Computed values

[r²SCAN] LaYFe4 (F-43m): ΔHf = 0.14 eV per atom
[PET-OMat-S (machine-learned potential)] TiMoN (P31m): ΔHf = -0.95 eV per atom
[r²SCAN] La2RhPt (Amm2): Pt 5d PDOS per atom integrated over occupied states = 8.9, mean energy of the filled platinum 5d states measured from the Fermi level = -3.52 eV
[r2SCAN+rVV10] RbPuBrCl3 (C2/m): magnetization = 0.32 T
[r²SCAN] LiPuIr (P4/nmm): ωp = 1.81 eV, vF,rms = 1.72 ×10⁵ m/s, product of electrical resistivity ρ and carrier mean free path λ = 28.2 ×10⁻¹⁶ Ω m², minimum plasma frequency = 1.71 eV, plasma frequency along the direction where it is highest = 2.00 eV, resistivity–mean free path product along the best axis = 25.2 ×10⁻¹⁶ Ω m²
[r²SCAN] TbAl2Ge2 (P-3m1): imaginary part of the interband dielectric function at 3 eV = 18, imaginary part of the interband dielectric function at 5 eV = 13
[HSE06] Sr3Al2NbO9 (P-3m1): calculated energy band gap = 0.00 eV
[r2SCAN with HSE06 band edges] Ba6SrZr(BO3)6 (R-3), vacancy on the Sr sublattice (remark: further charges may be stable): zero-phonon transition energy for electron capture by the q = -1 defect = 4.11 eV, reorganization energy for electron capture by the q = -1 defect = 1.19 eV, mean energy of the phonons coupled to electron capture by a center of charge -1 = 83 meV, lower bound on the Huang–Rhys factor S for electron capture in charge state -1 = 14.3, classical electron capture barrier for charge state -1 = 1.80 eV, peak emission energy Eem for electron capture at charge -1 (if radiative) = 2.92 eV
[r²SCAN] SrScMg2In4 (R-3m): bandwidth of hyperbolic dispersion = 0.00 eV, interband ε2 averaged over 800–2500 nm = 31
[SCAN] chalcopyrite silver aluminum sulfide: calculated minimum vertical band gap = 2.455 eV [observed: band gap = 3.13 eV (chalcopyrite)]
[r²SCAN] Cu2SiSeS2 (Imm2): electron polaron coupling constant α = 0.252, electron polaron stabilization energy = 10 meV, polaron effective mass m*p (electron) = 0.36 m_0, hole polaron coupling constant (Froehlich alpha) = 0.464, Eb (hole polaron) = 19 meV, m_pol (holes) = 1.2 m_0
[r2SCAN+rVV10] In4SbTe3 (I4/mmm): In 5s PDOS per atom integrated over occupied states = 1.4, mean energy of the filled indium 5s states measured from the Fermi level = -4.97 eV, In 5p PDOS per atom integrated over occupied states = 1.6, Sb 5s PDOS per atom integrated over occupied states = 1.6, mean energy of the filled antimony 5s states measured from the Fermi level = -9.18 eV, Sb 5p PDOS per atom integrated over occupied states = 3.4
[r2SCAN+rVV10] C14H16N6NiO4S2 (P-1): shear modulus μ = 7.9 GPa, modulus of elasticity in tension = 20.3 GPa, Poisson's ratio ν = 0.28, volumetric mass density = 1.72 g/cm3, modulus of hydrostatic compression = 14.6 GPa, universal anisotropy index A^U = 2.6
[r²SCAN] zirconia (Pca21), T = 600 K: κL = 4.5 W/m-K, lattice thermal conductivity κl in the absence of isotopic disorder = 4.5 W/m-K, κ_lat (grain size 100 nm) = 3.8 W/m-K, lattice component of thermal diffusivity = 1.3 mm²/s, constant-volume volumetric heat capacity ρc_v = 3.36 MJ/(m³ K), anharmonic linewidth/frequency (heat-capacity-weighted, %) = 4.2
[r²SCAN] Sc2Fe5GeB2 (P4/mbm): Ge 4p PDOS per atom integrated over occupied states = 3.2, mean energy of the filled germanium 4p states measured from the Fermi level = -3.96 eV, B 2p PDOS per atom integrated over occupied states = 2.7, mean energy of the filled boron 2p states measured from the Fermi level = -3.98 eV
[HSE06] Sr4AuCd3 (Pmm2): calculated energy band gap = 0.00 eV
[HSE06+SOC] GdFeO3-type BiRhO3, holes: highest power factor normalised by the relaxation time at 300 K = 21 ×10¹⁰ W/(m K² s), highest power factor normalised by the relaxation time at 600 K = 41 ×10¹⁰ W/(m K² s), highest power factor normalised by the relaxation time at 900 K = 51 ×10¹⁰ W/(m K² s)
[r²SCAN] MgMnB4 (Cmmm): ΔHf = -0.29 eV per atom
[HSE06] Ba3Mg6Pt3Ag2Au (Fmm2), -1.5% biaxial strain in the (010) plane (remark: doubtful: the average over energy may be far from the value at the Fermi level itself, and can even change the other way): DOS near EF (about ±0.4 eV) = 0.373 states/eV per atom
[r2SCAN with HSE06 band edges] Al2GeSe (I-42d), interstitial Ge: emission bandwidth at 300 K for hole capture by a center of charge 0 = 0.31 eV
[r2SCAN with HSE06 band edges] ZnBeSi2N4 (I-4), Ni on the Zn site: zero-phonon transition energy for electron capture by the q = +1 defect = 3.18 eV, reorganization energy for electron capture by the q = +1 defect = 0.50 eV, mean energy of the phonons coupled to electron capture by a center of charge +1 = 90 meV, lower bound on the Huang–Rhys factor S for electron capture in charge state +1 = 5.6, classical electron capture barrier for charge state +1 = 3.58 eV, peak emission energy Eem for electron capture at charge +1 (if radiative) = 2.68 eV
[r²SCAN] TaCoNi2 (P4/mmm) (remark: metallic, and in good metals electrons carry most of the heat): bulk/shear modulus ratio = 2.02, compressional wave velocity = 5.79 km/s, shear sound velocity = 3.16 km/s, mean sound speed = 3.53 km/s, Debye temperature = 460 K, minimal lattice thermal conductivity (k_min) = 1.3 W/m-K
[r2SCAN+rVV10 shifted to the HSE06 gap] Fr2PdS2 (Immm): RI at 589 nm (along a) = 2.96, real part of the refractive index for E ∥ b at 589 nm = 2.46, refractive index along the c axis at 589 nm = 2.19
[r²SCAN] Eu2Co4GeSi3 (P4mm): volume per atom = 15.6 Å3/atom